Q: What does r²SCAN+rVV10 give for Cu$_2$Ga$_2$Te$_3$S [C2]?
A: The gap slope with pressure is 67.7 meV/GPa, the calculated gap slope with log volume is -4.32 eV, the calculated least direct gap slope with log volume is -4.32 eV and the hydrostatic bulk modulus is 63.8 GPa.